crystal  symmetry  system  theory  remark  result
CeMgSn  Pnma  -  r²SCAN  -  ΔH<sub>f</sub> -0.63 eV/atom
Sr-Pd-Al compound Sr<sub>2</sub>PdAl  R3m  -  HSE  -  bulk modulus B 23 GPa
NbRuSb half-Heusler  -  temp. 600 K  r²SCAN  -  ω at 50% κ<sub>ph</sub> accumulation 86 cm^-1; ω at 90% κ<sub>ph</sub> accumulation 184 cm^-1
bcc V(100)/monoclinic AlGa<sub>3</sub>N<sub>4</sub>(010) [wurtzite (11-20)] junction  -  -  r2SCAN+rVV10  this method failed a lab check: work of separation  work of interfacial separation 3.26 J/m^2
La<sub>4</sub>Sb<sub>2</sub>N  I4/mmm  -  r2SCAN+rVV10  -  unscreened plasma frequency 2.82 eV; square root of the mean-square Fermi velocity 3.82 ×10⁵ m/s; interconnect figure of merit ρλ 25.9 ×10⁻¹⁶ Ω m²; smallest principal plasma frequency 2.33 eV; largest principal value of ω<sub>p</sub> 3.04 eV; ρ × λ (best axis) 23.2 ×10⁻¹⁶ Ω m²
zincblende MgSe  F-43m  +0.75% isotropic strain within the (111) plane  PET-MAD-S 1.6 (machine-learned potential)  -  frequency of the lowest Γ-point optical mode (negative values denote imaginary frequencies) 269.7 cm^-1; lattice thermal conductivity (κ<sub>xx</sub> + κ<sub>yy</sub> + κ<sub>zz</sub>)/3 at room temperature 25.98 W m⁻¹ K⁻¹; κ<sub>lat</sub> ⊥ c at room temperature 25.97 W m⁻¹ K⁻¹; lattice thermal conductivity parallel to c (300 K) 26.00 W m⁻¹ K⁻¹; directionally averaged lattice thermal conductivity at room temperature without isotope scattering 29.01 W m⁻¹ K⁻¹
hexagonal GdInO<sub>3</sub>(10-10)/monoclinic As<sub>2</sub>Se<sub>3</sub>(010) junction  -  -  r2SCAN+rVV10  -  work of interfacial separation 0.433 J/m^2; shortest distance across the interface 2.76 Å; interface dipole potential 0.0332 eV
Hg(NH2)Cl  Pmma  -  r2SCAN+rVV10 and r2SCAN  -  frequency of the most intense IR-active phonon 3302 cm^-1; IR intensity of the most intense mode 1179 km/mol; total integrated IR intensity 2428 km/mol; max. polar LO freq. 3377 cm^-1
calcium gallium arsenide (Ca<sub>3</sub>GaAs<sub>3</sub>)  Pnma  -  r2SCAN + SOC  The undoped crystal's own electrons and holes change the coefficient by 10 μV/K or more up to 10¹⁹ per cm³ at 900 K, and the second set's often at heavier doping and lower temperature too. Those values hang on the gap, and on giving electrons and holes the same relaxation time. r2SCAN usually makes a gap too narrow. HSE06 gives these bands a gap of 0.95 eV  relaxation-time-normalized electrical conductivity of the undoped crystal parallel to the a axis at 600 K 0.0036 ×10¹⁸ per Ω m s; relaxation-time-normalized electrical conductivity of the undoped crystal parallel to the a axis at 900 K 0.058 ×10¹⁸ per Ω m s; relaxation-time-normalized electrical conductivity of the undoped crystal parallel to the b axis at 600 K 0.015 ×10¹⁸ per Ω m s; relaxation-time-normalized electrical conductivity of the undoped crystal parallel to the b axis at 900 K 0.26 ×10¹⁸ per Ω m s; intrinsic σ/τ along c at 600 K 0.0022 ×10¹⁸ per Ω m s; intrinsic σ/τ along c at 900 K 0.034 ×10¹⁸ per Ω m s
Er-Au-Bi compound Er<sub>5</sub>Au<sub>2</sub>Bi  I4/mcm  (101) surface, outermost layer a half-occupied layer of Er, subsurface Er and Er and, on the other side, outermost layer a half-occupied layer of Er, subsurface Au  r²SCAN  -  averaged surface energy E<sub>surf</sub> 1.24 J/m^2; average tensile surface stress (τ<sub>11</sub> + τ<sub>22</sub>)/2 0.5 N/m
zirconium platinum sulfide (Zr<sub>3</sub>PtS)  Cmcm  -  r²SCAN  -  elastic stiffness C11 201 GPa; elastic stiffness C12 121 GPa; elastic stiffness C13 107 GPa; elastic stiffness C22 174 GPa; elastic stiffness C23 102 GPa; elastic stiffness C33 246 GPa
tantalum molybdenum aluminum nitride (Ta<sub>2</sub>MoAlN<sub>2</sub>)  P4/nmm  substitutional Ga impurity at the Al site, 1 in every 8 substituted  MS-PBEl  -  mean density of states in a window of roughly ±0.4 eV centred on E<sub>F</sub> 0.298 states/eV per atom
Cu<sub>3</sub>AsS<sub>3</sub>Se  Amm2  -  PET-OMat-S (machine-learned potential)  -  ΔH<sub>f</sub> -0.20 eV/atom
Sr2Ir2Si2B  C2/m  -  r²SCAN  -  bulk modulus B 69 GPa
potassium manganese chromium oxide (K<sub>3</sub>MnCrO<sub>8</sub>)  R3m  substitutional Ba impurity at the K site, 3a site (0, 0, 0.19), in equilibrium with the host's decomposition products  r2SCAN with HSE06 band edges  further charges may be stable; Its formation energy is below zero at every Fermi level, so either the crystal takes up this defect in bulk, or a competing phase that would limit it isn't listed  ΔE<sub>f</sub>(q = +1) with the Fermi energy at the VBM -1.28 eV; ΔE<sub>f</sub>(q = 0) with the Fermi energy at the VBM -0.60 eV
SiC  P3m1  native Si interstitial  r2SCAN with HSE06 band edges  further charges may be stable  emission FWHM at room temperature for hole capture in charge state +3 0.29 eV